Calculated properties

Calculations on LuS3Sb [P21/m, monoclinic] (temperature: 300, mass of: Lu, mass: 45.0) with Boltzmann equation in r2SCAN+D4, with Lu's mass set to 45 yield a mean lattice thermal conductivity at 300 K by the Boltzmann equation in r2SCAN, with one element's mass changed of 4.71 W/(m K), a lattice thermal conductivity in its best direction at 300 K by the Boltzmann equation in r2SCAN, with one element's mass changed of 8.28 W/(m K), a lattice thermal conductivity in its worst direction at 300 K by the Boltzmann equation in r2SCAN, with one element's mass changed of 1.04 W/(m K), a ratio of the best direction's lattice thermal conductivity to the worst's at 300 K by the Boltzmann equation in r2SCAN, with one element's mass changed of 8.00, a mean lattice thermal conductivity with one isotope of each element at 300 K by the Boltzmann equation in r2SCAN, with one element's mass changed of 4.73 W/(m K) and a mean width of the phonons, as a share of their frequency, at 300 K by the Boltzmann equation in r2SCAN, with one element's mass changed of 1.66 %.
Calculations on ScNbNi2Pb2 intermetallic [R3m, rhombohedral] (temperature: 300, mass of: Pb, mass: 118.7) with Boltzmann equation in r2SCAN, with Pb's mass set to 118.7 yield a mean lattice thermal conductivity at 300 K by the Boltzmann equation in r2SCAN, with one element's mass changed of 9.10 W/(m K), a lattice thermal conductivity in its best direction at 300 K by the Boltzmann equation in r2SCAN, with one element's mass changed of 9.41 W/(m K), a lattice thermal conductivity in its worst direction at 300 K by the Boltzmann equation in r2SCAN, with one element's mass changed of 8.48 W/(m K), a ratio of the best direction's lattice thermal conductivity to the worst's at 300 K by the Boltzmann equation in r2SCAN, with one element's mass changed of 1.11, a mean lattice thermal conductivity with one isotope of each element at 300 K by the Boltzmann equation in r2SCAN, with one element's mass changed of 9.17 W/(m K) and a mean width of the phonons, as a share of their frequency, at 300 K by the Boltzmann equation in r2SCAN, with one element's mass changed of 0.78 %.
With Boltzmann equation in r2SCAN+rVV10, with Cd's mass set to 65.4, we obtain for ordered CdTe0.25Se0.75 [R3m, rhombohedral] (temperature: 300, mass of: Cd, mass: 65.4) a mean lattice thermal conductivity at 300 K by the Boltzmann equation in r2SCAN, with one element's mass changed of 4.00 W/(m K), a lattice thermal conductivity in its best direction at 300 K by the Boltzmann equation in r2SCAN, with one element's mass changed of 4.24 W/(m K), a lattice thermal conductivity in its worst direction at 300 K by the Boltzmann equation in r2SCAN, with one element's mass changed of 3.52 W/(m K), a ratio of the best direction's lattice thermal conductivity to the worst's at 300 K by the Boltzmann equation in r2SCAN, with one element's mass changed of 1.20, a mean lattice thermal conductivity with one isotope of each element at 300 K by the Boltzmann equation in r2SCAN, with one element's mass changed of 4.06 W/(m K) and a mean width of the phonons, as a share of their frequency, at 300 K by the Boltzmann equation in r2SCAN, with one element's mass changed of 2.30 %.
Calculations on Mg3Ga2S6 (magnesium gallium sulfide) [R3, rhombohedral] (temperature: 300, mass of: Mg, mass: 63.5) with Boltzmann equation in r2SCAN, with Mg's mass set to 63.5 yield a mean lattice thermal conductivity at 300 K by the Boltzmann equation in r2SCAN, with one element's mass changed of 6.13 W/(m K), a lattice thermal conductivity in its best direction at 300 K by the Boltzmann equation in r2SCAN, with one element's mass changed of 6.14 W/(m K), a lattice thermal conductivity in its worst direction at 300 K by the Boltzmann equation in r2SCAN, with one element's mass changed of 6.11 W/(m K), a ratio of the best direction's lattice thermal conductivity to the worst's at 300 K by the Boltzmann equation in r2SCAN, with one element's mass changed of 1.01, a mean lattice thermal conductivity with one isotope of each element at 300 K by the Boltzmann equation in r2SCAN, with one element's mass changed of 6.23 W/(m K) and a mean width of the phonons, as a share of their frequency, at 300 K by the Boltzmann equation in r2SCAN, with one element's mass changed of 1.55 %.
Calculations on InGaTe3 (indium gallium telluride) [Cc, monoclinic] (temperature: 300, mass of: In, mass: 69.7) with Boltzmann equation in r2SCAN, with In's mass set to 69.7 yield a mean lattice thermal conductivity at 300 K by the Boltzmann equation in r2SCAN, with one element's mass changed of 2.00 W/(m K), a lattice thermal conductivity in its best direction at 300 K by the Boltzmann equation in r2SCAN, with one element's mass changed of 2.38 W/(m K), a lattice thermal conductivity in its worst direction at 300 K by the Boltzmann equation in r2SCAN, with one element's mass changed of 1.60 W/(m K), a ratio of the best direction's lattice thermal conductivity to the worst's at 300 K by the Boltzmann equation in r2SCAN, with one element's mass changed of 1.49, a mean lattice thermal conductivity with one isotope of each element at 300 K by the Boltzmann equation in r2SCAN, with one element's mass changed of 2.02 W/(m K) and a mean width of the phonons, as a share of their frequency, at 300 K by the Boltzmann equation in r2SCAN, with one element's mass changed of 1.53 %.
With Boltzmann equation in r2SCAN, with Ti's mass set to 91.2, we obtain for Cd2TiO4 (cadmium titanium oxide) [P4322, tetragonal] (temperature: 300, mass of: Ti, mass: 91.2) a mean lattice thermal conductivity at 300 K by the Boltzmann equation in r2SCAN, with one element's mass changed of 3.75 W/(m K), a lattice thermal conductivity in its best direction at 300 K by the Boltzmann equation in r2SCAN, with one element's mass changed of 3.79 W/(m K), a lattice thermal conductivity in its worst direction at 300 K by the Boltzmann equation in r2SCAN, with one element's mass changed of 3.74 W/(m K), a ratio of the best direction's lattice thermal conductivity to the worst's at 300 K by the Boltzmann equation in r2SCAN, with one element's mass changed of 1.01, a mean lattice thermal conductivity with one isotope of each element at 300 K by the Boltzmann equation in r2SCAN, with one element's mass changed of 3.77 W/(m K) and a mean width of the phonons, as a share of their frequency, at 300 K by the Boltzmann equation in r2SCAN, with one element's mass changed of 4.46 %.
With Boltzmann equation in r2SCAN, with N's mass set to 127.6, we obtain for Ba4ZrN4 (barium zirconium nitride) [P-1, triclinic] (temperature: 300, mass of: N, mass: 127.6) a mean lattice thermal conductivity at 300 K by the Boltzmann equation in r2SCAN, with one element's mass changed of 0.60 W/(m K), a lattice thermal conductivity in its best direction at 300 K by the Boltzmann equation in r2SCAN, with one element's mass changed of 0.70 W/(m K), a lattice thermal conductivity in its worst direction at 300 K by the Boltzmann equation in r2SCAN, with one element's mass changed of 0.55 W/(m K), a ratio of the best direction's lattice thermal conductivity to the worst's at 300 K by the Boltzmann equation in r2SCAN, with one element's mass changed of 1.28, a mean lattice thermal conductivity with one isotope of each element at 300 K by the Boltzmann equation in r2SCAN, with one element's mass changed of 0.61 W/(m K) and a mean width of the phonons, as a share of their frequency, at 300 K by the Boltzmann equation in r2SCAN, with one element's mass changed of 7.28 %.